[r2SCAN] crystalline Hf3Nb on top of a-Al2O3, with 4.5 O/nm² at the interface (remark: a learned potential made the glass; this method failed its lab check): effective work function = 3.783 eV
[r2SCAN] MoSr on top of a-ZrO2 (remark: a learned potential made the glass; this method failed a lab check: effective work function on HfO₂): effective work function = 3.601 eV
[r2SCAN] Ta3Nb on top of a-ZrO2 (remark: a learned potential made the glass; this method failed a lab check: effective work function on HfO₂): effective work function = 3.93 eV
[r2SCAN] crystalline Nb3Re on top of a-HfO2 (remark: a learned potential made the glass; this method failed its lab check): effective work function = 3.820 eV
[r2SCAN] InRu on top of a-SiO2 (remark: a learned potential made the glass): effective work function = 4.009 eV, work function of the parted electrode = 4.138 eV, unrelaxed work of separation = 0.114 J/m²
[r2SCAN] CdV on amorphous Al2O3 (remark: a learned potential made the glass; this method failed a lab check: effective work function on HfO₂): effective work function = 3.878 eV
[r2SCAN] Nb3Al on top of a-HfO2 (remark: a learned potential made the glass; this method failed a lab check: effective work function on HfO₂): effective work function = 3.70 eV